Calculations on Zr4CuAs (P4/mcc, #124) with r2SCAN meta-GGA yield a permittivity at 633 nm (ε1) of -1.7 and a permittivity at 633 nm (ε2) of 23. With r2SCAN meta-GGA, we obtain for BaGeOF4 (Pbcm, #57) (T = 600 K) a median speed (heat carriers along the worst direction) of 1.7 km/s and a median lifetime (heat carriers along the worst direction) of 4.2 ps. With HSE06 hybrid DFT, we obtain for PtPdCu3 (Imm2, #44) (fixed PtPdNi3 cell) a calculated band gap of 0.00 eV. With r2SCAN with HSE06 band edges, we obtain for silicon on the phosphorus site in zinc tetraphosphide (P41212, #92) (Wyckoff site 8b, x = 0.07, y = 0.68, z = 0.8, growth conditions minimizing the defect formation energy) a formation energy with Fermi level in mid gap of 0.79 eV. With r2SCAN meta-GGA, we obtain for Ir4Zn2InSn (P4/mmm, #123) a volume of 15.2 Å³/atom. With r2SCAN meta-GGA, we obtain for silver gallium sulfide (R-3m, #166) a shear modulus of 25 GPa and a Young's modulus of 68 GPa. When AgGaS2 (I-42d) is measured, the shear modulus is 19 GPa and the Young's modulus is 52 GPa. With r2SCAN meta-GGA, we obtain for Sr2Pt4AgSn3 (P-4m2, #115) a resistivity times mean free path along worst axis of 26.0 ×10⁻¹⁶ Ω m². Calculations on LiAgTeCl6 (P-31c, #163) with r2SCAN+rVV10 yield a mean Bader charge (Li) of 0.91 e, a mean Bader charge (Ag) of 0.68 e, a mean Bader charge (Te) of 1.82 e and a mean Bader charge (Cl) of -0.57 e. With r2SCAN with HSE06 band edges, we obtain for the barium self-interstitial in Ba2Sn (Pnma, #62) a transition level above valence band (+2/+1) of 0.34 eV, a transition level below conduction band (+2/+1) of 0.02 eV, a transition level above valence band (+1/0) of 0.36 eV and a transition level below conduction band (+1/0) of 0.01 eV. Calculations on a vacancy on the selenium sublattice in ZnAlAsSe (R3m, #160) with r2SCAN with HSE06 band edges (remark: further charges may be stable) yield an emission width at 300 K (electron capture at charge +2) of 0.44 eV. Calculations on Sr6Ti3MoO14 (Pmm2) with r2SCAN+U yield a shear modulus of 89.6 GPa, a Young's modulus of 225 GPa, a Poisson ratio of 0.26, a density of 5.21 g/cm³, a hydrostatic bulk modulus of 154 GPa and a universal anisotropy index of 0.10. With r2SCAN+rVV10, we obtain for CsNa2SbCl6 (R3, #146) an electrons per atom (filled shells, Cs 5p) of 6.0, a band centre from the valence band top (filled shells, Cs 5p) of -6.63 eV, an electrons per atom (filled shells, Sb 5s) of 1.9, a band centre from the valence band top (filled shells, Sb 5s) of -6.90 eV, an electrons per atom (filled shells, Sb 5p) of 1.9 and an electrons per atom (filled shells, Cl 3p) of 5.6. Calculations on hafnium germanate (P4/nbm, #125) with r2SCAN meta-GGA yield a formation energy of -2.78 eV/atom. Calculations on MnRu2Ga (R-3m, #166) (+0.75% isotropic strain within the (10-10) plane) with PET-OMat-S (machine-learned potential) yield a volume of 13.6 Å³/atom. Calculations on a neutral vacancy on the lanthanum sublattice (14-fold site) in La3Pt2Pd2Ge4 (Immm, #71) (33 atoms/cell) with r2SCAN meta-GGA yield a density of states within about 0.4 eV of the Fermi level of 0.591 states/eV per atom. With r2SCAN shifted to the HSE06 gap, we obtain for Ge3N4 (I-43d) an onset of direct absorption at 10 per μm of 5.22 eV, a direct absorption at 589 nm of 0.00 per μm and an efficiency of an ideal solar cell 0.5 μm thick by direct absorption of 1.3 %. Calculations on the oxygen self-interstitial in potassium metatitanate (Cmcm, #63) (in the growth environment that most promotes this defect) with r2SCAN with HSE06 band edges (remark: further charges may be stable) yield a formation energy with Fermi level in mid gap of 1.46 eV. Calculations on LaAs3S6 (P21/m, #11) with r2SCAN+rVV10 yield an electron mass (along b) of 0.19 m_e, an electron mass (at 18° from the normal to the ab plane) of 5.0 m_e and an electron mass (at 18° from a) of 18 m_e. With HSE06 + spin-orbit coupling, we obtain for MgS0.5625Te0.4375/Hg0.1875Cd0.0625Mg0.75Se on InP(001) an electron barrier from the first layer into the second of -1.028 eV, a hole barrier from the first layer into the second of 0.583 eV, a calculated first layer's gap of 2.755 eV and a calculated second layer's gap of 2.310 eV. With BLYP, we obtain for Sc4Co (P-1) a calculated band gap of 0.00 eV. Calculations on Ti2VCl6 (C2/m, #12) with r2SCAN+U+rVV10 yield a field gradient Vzz (Ti) of 4.82 ×10²¹ V/m², a field gradient's asymmetry (Ti) of 0.46, a quadrupole coupling size (Ti) of 28.8 MHz, a highest NQR line (Ti) of 6.03 MHz, a field gradient Vzz (V) of 0.40 ×10²¹ V/m² and a field gradient's asymmetry (V) of 0.45. With r2SCAN meta-GGA, we obtain for Ti7Si3 (Im-3m, #229) a calculated band gap of 0.00 eV. With r2SCAN meta-GGA, we obtain for Co6Be7Al3 (P4/mmm, #123) a bulk modulus of 184 GPa. With r2SCAN + spin-orbit coupling, we obtain for mobile holes (h⁺) in HgBeS2 (Pna21, #33) a highest power factor over relaxation time (300 K) of 9.1 ×10¹⁰ W/(m K² s), a highest power factor over relaxation time (600 K) of 27 ×10¹⁰ W/(m K² s) and a highest power factor over relaxation time (900 K) of 40 ×10¹⁰ W/(m K² s). Calculations on LuSeO3F (P21/m) with HSE06 hybrid DFT yield a formation energy of -2.45 eV/atom. With DFT (PBEsol), we obtain for CeLaCd3Pb3 (P-4m2, #115) (+1.2% isotropic strain within the (100) plane) a volume of 26.3 Å³/atom. With r2SCAN+rVV10 with HSE06 band edges, we obtain for antisite tellurium on the selenium sublattice in tetradymite-type Bi2Te2Se (R-3m, #166) (in the growth environment that most promotes this defect) a formation energy with Fermi level in mid gap of 0.15 eV. With HSE06 hybrid DFT, we obtain for Mn2Ti2O5Br2 (I4/mmm, #139) a calculated band gap of 2.97 eV. With r2SCAN meta-GGA, we obtain for Li4RuO5 (C2/c, #15) an energy above hull of 0.0 meV/atom, a cohesive energy of 4.45 eV/atom and a density of 3.44 g/cm³. Calculations on the (1 1 4) face of ordered Hf0.5Ti0.5Ga2 (I-4m2, #119) with r2SCAN meta-GGA yield a work function of 4.31 eV. With r2SCAN meta-GGA, we obtain for BiCd2SbO6 (R3, #146) (T = 300 K) a lattice thermal conductivity within one 100 nm grain (a) of 2.1 W/(m K), a lattice thermal conductivity within one 100 nm grain (b) of 2.1 W/(m K) and a lattice thermal conductivity within one 100 nm grain (c) of 1.7 W/(m K). Calculations on Hg6S3Se2Te (P-4m2, #115) with DFT (PBEsol) yield a volume of 27.9 Å³/atom.